## AuAg₃Sr (I4mm, no. 107)
r2SCAN meta-GGA results
bulk modulus B: 64 GPa

## ZrScSb₂ (I4₁/amd, no. 141)
r2SCAN+rVV10 results
n(Sc 3d) per atom summed over filled states: 1.9
normalized first moment of the occupied Sc 3d projected density of states about EF: -2.62 eV
n(Zr 4d) per atom summed over filled states: 3.1
normalized first moment of the occupied Zr 4d projected density of states about EF: -2.79 eV
n(Sb 5s) per atom summed over filled states: 1.6
normalized first moment of the occupied Sb 5s projected density of states about EF: -10.03 eV

## PbAs₂O₆ (P3̄1m, no. 162), O-site C (CO)
HSE06 hybrid DFT results
remark: further charges may be stable
trap level Et − Ev (2+/0): 1.85 eV
trap depth Ec − Et (2+/0): 2.01 eV
trap level Et − Ev (0/2−): 2.75 eV
trap depth Ec − Et (0/2−): 1.11 eV

## SnCsSe₃ (P1̄, no. 2)
r2SCAN+rVV10 results
Vzz(Cs): 4.50 ×10²¹ V/m²
asymmetry parameter η of the Cs EFG tensor: 0.53
magnitude of e²qQ/h at the Cs site: 0.374 MHz
highest ν_NQR(Cs): 0.078 MHz
Vzz(Sn): -6.05 ×10²¹ V/m²
asymmetry parameter η of the Sn EFG tensor: 0.62

## ordered GaAl₂O₅ (Pnnm, no. 58), holes
r2SCAN+SOC results
remark: The holes are so heavy that they may hop rather than move in bands, which the calculation assumes
max. power factor/τ (T = 300 K): 7.8 ×10¹⁰ W/(m K² s)
max. power factor/τ (T = 600 K): 9.8 ×10¹⁰ W/(m K² s)
max. power factor/τ (T = 900 K): 10 ×10¹⁰ W/(m K² s)

## Pb₄Mg₃S₇ (R3̄m, no. 166), uniaxial ε_[0001] = +2.25%, ε⊥ = 0
HSE06 hybrid DFT results
theoretical Eg: 0.38 eV

## BaMo₂O₁₂P₂ (P2₁/c, no. 14)
r2SCAN shifted to the HSE06 gap results
energy at which direct absorption first reaches 1 per micrometre: 4.55 eV
theoretical absorption edge offset above Eg: 0.06 eV
energy at which direct absorption first reaches 10 per micrometre: 4.77 eV
absorption coefficient at 589 nm from direct transitions: 0.00 per μm
ideal solar conversion efficiency of a 0.5 micron thick PV cell without phonon-assisted absorption: 0.0 %

## Au₂Y₇Te₂ (Imm2, no. 44)
r2SCAN meta-GGA results
net magnetization: 0.062 T
spin polarization P at the Fermi energy: 18 %

## RhZnSi₂ (P4/nmm, no. 129)
PET-OMAD-S (machine-learned potential) results
cell volume per atom: 14.3 Å³ per atom

## Mn₆ZrGe₆(0001) (P6/mmm, no. 191), terminated by 2 Ge over Ge and, on the other side, terminated by Ge over 3 Mn
r2SCAN meta-GGA results
surface energy averaged over both terminations: 1.54 J m⁻²
mean surface stress (fxx + fyy)/2 (tension positive): 1.3 N/m

## Cd3PbTe4 (P-43m)
r2SCAN meta-GGA results
Voigt–Reuss–Hill shear modulus: 3.94 GPa
Hill-averaged Young's modulus: 11.42 GPa
elastic tensor component C11: 43.35 GPa
elastic tensor component C12: 32.35 GPa
elastic tensor component C44: 3.15 GPa

## C₁₁H₁₇Br₂N₃Zn (P1̄, no. 2)
r2SCAN+rVV10 results
hole mass mh at 18 degrees from [110]: 6.9 m0
valence-band hole effective mass at an angle of 12° to a: 17 m0

## Be₂Ni₂Si (P3m1, no. 156)
r2SCAN meta-GGA results
bulk modulus B: 171 GPa

## ordered Cs₁.₅K₀.₅MgCl₄ (P3̄m1, no. 164)
r2SCAN+rVV10 results
electron density-of-states effective mass: 0.43 m0
effective conduction band density of states (300 K): 7.1e+18 per cm³
energy separation between the two lowest conduction bands: 1.31 eV
density-of-states mass md* for holes: 26 m0
valence band effective density of states Nv at 300 K: 3.2e+21 per cm³
E(VB) − E(VB−1): 0.00 eV

## rock-salt CaO (Fm-3m), Sc substituting for Ca, 1 in 16
DD-r2SCANH results
theoretical maximum gap around the Fermi energy: 5.936 eV
theoretical electronic gap between occupied and empty levels: 0.000 eV
experiment: undoped CaO (Fm-3m): band gap 7.03 eV

## V₄BaO₈ (C2/m, no. 12)
HSE06 hybrid DFT results
ε∞: 4.28
n: 2.07
refractive index anisotropy (Δn): 0.633
optical reflectivity at photon energies below Eg: 0.121
electronic contribution to the polarizability: 23.6 Å³ per formula unit